Crystal	Symmetry	Method	Result
orthorhombic NiIrO4	Cmmm	DFT (r2SCAN)	unit-cell volume (Z = 2) 121.8 Å³
orthorhombic Ru5Si3	Pbam	DFT-PBEsol	unit-cell volume (16 atoms) 204.0 Å³
trigonal S	P3_121	PBE+D3(BJ)	unit-cell volume (3 atoms) 71.50 Å³; volume per atom 23.83 Å³
minium (Pb3O4)	-	vdW-DF-cx	unit-cell volume (Z = 4) 520.8 Å³; volume per atom 18.60 Å³
tetragonal Sr2AgZn7	P-4m2	r2SCAN+rVV10	unit-cell volume 201.1 Å³; number of atoms in the cell 10; volume per atom 20.11 Å³
wurtzite SiGe	P6_3mc	Tersoff (force field)	unit-cell volume (4 atoms) 85.09 Å³
MoIr3	P63/mmc	DFT-PBE	unit-cell volume (Z = 2) 117.1 Å³
cubic ScSn2TaO6	Fm-3m	DFT-PBEsol	unit-cell volume (40 atoms) 527.3 Å³
rhombohedral Sr3NpO6	R-3	DFT (r2SCAN)	unit-cell volume (hexagonal axes) 1040 Å³; number of formula units Z 6; volume per atom 17.33 Å³
LaAg3Al2	P6/mmm	rev-vdW-DF2	unit-cell volume 124.0 Å³; number of formula units Z 1
monoclinic Pd2Pt3Cu4	C2/m	DFT (r2SCAN)	unit-cell volume 245.3 Å³; number of formula units Z 2
PrFe4P12	Im-3	r2SCAN+D3	unit-cell volume 466.8 Å³; number of formula units Z 2
Mn2Zr2CGe2	I4/mmm	DFT (r2SCAN)	unit-cell volume 218.2 Å³; number of atoms in the cell 14
Gd7Ni2B4C7	I4/mmm	DFT (r2SCAN)	unit-cell volume 566.0 Å³; number of atoms in the cell 40
CsCl-type TiRu	-	DFT (LDA)	unit-cell volume 27.79 Å³; number of atoms in the cell 2
cubic Ru3Pt	Pm-3m	MACE-MPA-0 (machine-learned potential)	unit-cell volume (Z = 1) 56.86 Å³
hexagonal TmNi2Al3	P6/mmm	DFT-PBE	unit-cell volume (Z = 3) 283.0 Å³; volume per atom 15.72 Å³
trigonal LiAlO2	P3m1	rigid-ion Morse (force field)	unit-cell volume (Z = 1) 38.72 Å³
tetragonal TaNbC2	P4/mmm	DFT (r2SCAN)	unit-cell volume (4 atoms) 45.19 Å³
tetragonal TiWTe8	P422	MACE-MPA-0 (machine-learned potential)	unit-cell volume 291.2 Å³; number of atoms in the cell 10
cubic AgPd2Zn	Fm-3m	DFT (r2SCAN)	unit-cell volume 240.9 Å³; number of formula units Z 4
Cu2Se	P21/c	r2SCAN+rVV10	unit-cell volume (12 atoms) 195.1 Å³
CuBS2	I-42d	hybrid DFT (HSE06)	unit-cell volume (Z = 4) 226.7 Å³
Fe4N	P-43m	DFT-PBE	unit-cell volume (Z = 1) 56.58 Å³
cubic Sc2GeSe4	Fd-3m	DFT (LDA)	unit-cell volume (Z = 8) 1385 Å³; volume per atom 24.74 Å³
TiTa3Re4	Im-3m	DFT (r2SCAN)	unit-cell volume (Z = 2) 254.6 Å³; volume per atom 15.91 Å³
CuBeP	P4/nmm	DFT (r2SCAN)	unit-cell volume (6 atoms) 75.06 Å³
trigonal Y2S3	P-3m1	DFT-PBEsol	unit-cell volume 112.8 Å³; number of formula units Z 1; volume per atom 22.56 Å³
tetragonal Cu2ZrO4	I4_1/a	hybrid DFT (HSE06)	unit-cell volume (28 atoms) 283.9 Å³; volume per atom 10.14 Å³
trigonal Ti10Sn7	P-31m	DFT (r2SCAN)	unit-cell volume (17 atoms) 325.4 Å³; volume per atom 19.14 Å³
trigonal PbSe2	P-3m1	optB86b-vdW	unit-cell volume 78.99 Å³; number of atoms in the cell 3
Zn2STe	P3m1	SCAN	unit-cell volume (4 atoms) 94.60 Å³